DFT results

At the r2SCAN+U level, trigonal copper aluminum chromium oxide Cu₂AlCrO₄ (P-3m1) shows a conduction-band density-of-states effective mass of 2.1 m_e, a conduction-band effective DOS at 300 K of 7.6e+19 cm^-3, a separation between the lowest conduction band and the next one of the same spin of 0.06 eV, a hole eff. mass of 4.3 m_e, a m*_DOS,h of 10 m_e and an effective density of states at the valence band edge at 300 K of 8.2e+20 cm^-3.